Simulation summary

Compound	Space group	Case	Functional	Remark	Result
SrBi2ScO6	R3, No. 146	-	DFT (r2SCAN)	-	elastic constant (C11) 173 GPa; elastic constant (C12) 123 GPa; elastic constant (C13) 82.0 GPa; elastic constant (C33) 121 GPa; elastic constant (C44) 39.2 GPa; elastic constant (C14) -9.3 GPa
Hf2GaSi3	R-3m, No. 166	in the Hf2GaAl3 lattice	DFT (r2SCAN)	-	density of states within about 0.2 eV of the Fermi level 0.545 states/eV per atom; Drude plasma energy (mean over directions) 5.194 eV; Drude plasma energy (in the basal plane) 5.460 eV; Drude plasma energy (along c) 4.619 eV; resistivity times mean free path, ρλ (mean over directions) 11.23 10⁻¹⁶ Ω m²; resistivity times mean free path, ρλ (in the basal plane) 10.28 10⁻¹⁶ Ω m²
dizirconium carbide	P-3m1, No. 164	in the Nb2C lattice	DFT-LDA	-	density of states within about 0.2 eV of the Fermi level 0.724 states/eV per atom; mean Fermi velocity 3.556 10⁵ m/s
Sc5Pd2As	I4/mcm	-	DFT (r2SCAN)	-	electrons per atom (filled shells, As 4p) 4.1; band centre from the Fermi level (filled shells, As 4p) -3.55 eV
CaY3Ir	P21/m, No. 11	-	DFT (r2SCAN)	-	electrons per atom (filled shells, Y 4d) 2.1; band centre from the Fermi level (filled shells, Y 4d) -1.65 eV; electrons per atom (filled shells, Ir 5d) 8.1; band centre from the Fermi level (filled shells, Ir 5d) -2.81 eV
ordered K0.5Na0.5S	P-62m, No. 189	-	r²SCAN+rVV10	-	electron mass (in the ab plane) 5.6 m_e; electron mass (along c) 0.20 m_e
Rb2Zn3SiP4	C222, No. 21	-	r²SCAN+rVV10	-	density 3.91 g/cm³; energy above competing phases 14 meV/atom; cohesive energy 3.05 eV/atom
PtTeS/GaS bilayer	-	-	r²SCAN+rVV10	-	binding energy 13.80 meV/Å²; spacing 3.334 Å; interface dipole 0.188 eV
C10H10AgN2S8	P-1, No. 2	-	HSE06+D3(BJ)	doubtful: the result may owe much to the strain of another method's geometry	calculated band gap 0.0 eV
Ag2Pd(SO4)2	P-1, No. 2	-	DFT (r2SCAN)	-	gap slope with pressure -74.7 meV/GPa; calculated gap slope with log volume 2.25 eV; calculated least direct gap slope with log volume 0.61 eV; hydrostatic bulk modulus 30.1 GPa
BaMg2ZnGe	I4mm, No. 107	-	DFT (r2SCAN)	-	mean Bader charge (Ba) 1.19 e; mean Bader charge (Mg) 1.33 e; mean Bader charge (Zn) -1.60 e; mean Bader charge (Ge) -2.26 e
Ag3Cd2AsO6	C2/m	+1.2% shear strain between [010] and [100]	DFT (PBEsol)	-	density of states within about 0.4 eV of the Fermi level 0.152 states/eV per atom; energy relative to the unstrained cell 0.220 meV/atom; shear stress 0.427 GPa
Pd2NiGa	P4/mmm, No. 123	-	PET-OMat-S (machine-learned potential)	-	bulk modulus 162 GPa
Tl2BiScS4	P2/m, No. 10	-	DFT (r2SCAN)	-	r2SCAN gap without the coupling 0.86 eV
WRhPt4	Pmmm, No. 47	-	DFT (r2SCAN)	-	log moment slope with log volume 3.00; hydrostatic bulk modulus 284 GPa
LuWO4	P2/c	-	r²SCAN+U	-	highest phonon frequency 840 cm-1; mean phonon frequency 358 cm-1; Debye temperature of the mean phonon frequency 687 K; widest phonon gap 10 cm-1; zero point energy 66.6 meV/atom; isochoric specific heat at 298 K 0.270 J/(g K)
SrMg2Ag2Sn2	R-3m	-	DFT (r2SCAN)	-	interband ε2 (3 eV) 19; interband ε2 (5 eV) 4.2
La2Pd6Sb3	P-62m, No. 189	-	DFT (r2SCAN)	-	interband ε2 (3 eV) 10; interband ε2 (5 eV) 6.3
SrCeInBr6	P-31c, No. 163	-	r²SCAN+U	-	magnetisation 0.032 T
AgCu2O4	P21/c	(101) surface	DFT (r2SCAN)	-	surface energy 0.9 J/m2
CuS2C2O6F6	P-1	-1% uniaxial strain along [010]	PBEsol+DMFT	-	largest lasting moment of a d shell in the paramagnet 0.953 μB; largest instantaneous moment of a d shell 0.982 μB
filled skutterudite ThFe4P12	-	-	DFT (PBEsol)	-	net moment 0.0 μB/atom
Ba2Si5N8	Pmn21, No. 31	-	DFT (r2SCAN)	signs depend on the cell's orientation	second-harmonic coefficient (d31) -2.39 pm/V; second-harmonic coefficient (d32) -1.43 pm/V; second-harmonic coefficient (d33) -0.25 pm/V
Ca2CrTaO6	C2/m	-	DD-r²SCANH	not the ground state	calculated widest gap near the Fermi level 4.331 eV; calculated gap between filled and empty levels 4.331 eV; largest spin moment on one atom 2.570 μB